We ran r2SCAN+rVV10 on ScTaS<sub>4</sub> (C2/m) and found that its Pugh ratio (K/G) is 1.41, its speed of longitudinal sound waves is 4.03 km s⁻¹, its transverse elastic wave velocity v<sub>t</sub> is 2.44 km s⁻¹, its Debye-averaged speed of sound is 2.69 km s⁻¹, its Θ<sub>D</sub> is 290 K and its minimum lattice thermal conductivity is 0.65 W/(m·K).
When Fm-3m K<sub>2</sub>S(111) grown on Fm-3m MnS(100) is calculated with r2SCAN+rVV10 with HSE06 band edges, the VBM of K<sub>2</sub>S relative to MnS is 1.22 eV and the CBM of K<sub>2</sub>S relative to MnS is 1.76 eV.
We ran r2SCAN + SOC on CB electrons in Bi<sub>4</sub>Ti<sub>3</sub>O<sub>12</sub> (Cc) and found that its (S²σ/τ)_max at T = 300 K is 3.3 ×10¹⁰ W/(m K² s), its (S²σ/τ)_max at T = 600 K is 8.9 ×10¹⁰ W/(m K² s) and its (S²σ/τ)_max at T = 900 K is 15 ×10¹⁰ W/(m K² s).
When LuFeC<sub>2</sub> (Amm2) is calculated with r2SCAN + SOC, the m<sub>orb</sub>(Fe) for M ∥ c is 0.052 Bohr magnetons.
We ran DFT-r2SCAN on SmPO4 (P21/c) and found that its Sm 5d orbital occupancy per atom is 1.1, its mean energy of the filled samarium 5d states measured from the valence band edge is -3.30 eV, its P 3p orbital occupancy per atom is 1.0, its mean energy of the filled phosphorus 3p states measured from the valence band edge is -4.95 eV, its O 2p orbital occupancy per atom is 5.0 and its mean energy of the filled oxygen 2p states measured from the valence band edge is -2.60 eV.
When Cs2RbBi2 (C2/c) is calculated with r2SCAN+rVV10, the formation energy is -0.5 eV/atom.
We ran DFT-r2SCAN on a neutral mercury-on-selenium antisite defect (site 2 of 2) in Hg<sub>3</sub>SeTe<sub>2</sub> (P3m1) (36-atom simulation cell, with respect to the elemental phases) and found that its formation enthalpy is 1.6 eV.
We ran DFT-r2SCAN on a (103)-oriented surface of Ba<sub>3</sub>Sc<sub>2</sub>O<sub>6</sub> (I4/mmm) (outermost layer Ba, subsurface 2 O, from the bulk band edges) and found that its surface electron affinity (EA) is 0.8 eV.
When YScIn<sub>2</sub> (Fm-3m) is calculated with DFT-r2SCAN, the d<sub>NN</sub>(Sc–In) is 3.16 Å and the d<sub>NN</sub>(Y–In) is 3.16 Å.
When La on Ca's site in CaZnO2 (Pna21) (in the growth that favours it most) is calculated with r2SCAN with HSE06 band edges, the formation energy at the VBM for charge state +1 is -2.54 eV and the formation energy at the VBM for charge state 0 is 1.23 eV.
When MgLaAg<sub>2</sub>Al (I-4m2) (at the lattice parameters of MgLaCu<sub>2</sub>Al) is calculated with optB88-vdW, the theoretical E<sub>gap</sub> is 0.0 eV.
We ran BEEF-vdW on Ca<sub>3</sub>ZnAl<sub>3</sub>Sn<sub>2</sub> (P31m) and found that its DOS within ~0.4 eV of E<sub>F</sub> is 0.359 states/eV per atom.
We ran r2SCAN + SOC on Nb3Co3C (Fd-3m) and found that its m<sub>orb</sub>(Nb) for M ∥ a is -0.005 Bohr magnetons.
We ran r2SCAN+rVV10 on AgCd<sub>8</sub>Sb<sub>15</sub> (C2) and found that its total magnetic moment per atom is 0.0 μB/atom.
When ZrSi<sub>2</sub>C<sub>3</sub> (Imm2) (uniaxial [010] strain of +3%, laterally clamped) is calculated with PET-OMAD-S (machine-learned potential), the lowest zone-center optical phonon frequency (negative if imaginary) is 176.5 cm-1.
We ran r2SCAN with the coupling to phonons on V<sub>3</sub>B<sub>4</sub> (Immm) and found that its Sommerfeld coefficient γ (r2SCAN, SOC-corrected where applicable) is 8.08 mJ/(mol K²).